DFT results

compound	space group	method	lightness (L*)	color coordinate a*	CIE b*	CIELAB chroma
Sc<sub>6</sub>Rh<sub>5</sub>Ga	Immm, orthorhombic	r²SCAN	70	11	13	16